Computed values

La4BiPS2 (P2/m) / r²SCAN+rVV10 / EFG tensor eigenvalue V_zz for Bi: -3.55 ×10²¹ V/m² / EFG asymmetry (Bi): 0.75 / magnitude of the Bi quadrupole coupling constant: 36.2 MHz / highest zero-field quadrupole resonance frequency of the Bi nuclei: 5.75 MHz / EFG tensor eigenvalue V_zz for P: 0.46 ×10²¹ V/m² / EFG asymmetry (P): 0.06
triclinic C12H10Eu2O16(1-10) (P-1, #2), H-terminated, with half a layer of O and H beneath, from the bulk band edges / r²SCAN+rVV10 / E_vac − E_CBM: 6.75 eV